Simulation summary

According to r2SCAN+U with the gap of G₀W₀@r2SCAN, with independent particles, RhVO4 (P43) (gap: G0W0, wavelength: 365, period: 100, width: 30, height: 150) has a film n at 365 nm of 2.46 and an Im(ñ) of the film at 365 nm of 1.20.
At the PBEsol, with independent particles level, TaMoN (tantalum molybdenum nitride) (P4/nmm) (gap: HSE06, wavelength: 365, period: 100, width: 30, height: 150) shows a film n at 365 nm of 3.87 and an Im(ñ) of the film at 365 nm of 3.04.
At the r2SCAN, with independent particles level, Ag2Pd3O9 (Cmmm) (gap: HSE06, wavelength: 365, period: 100, width: 30, height: 150) shows a film n at 365 nm of 2.55 and an Im(ñ) of the film at 365 nm of 2.10.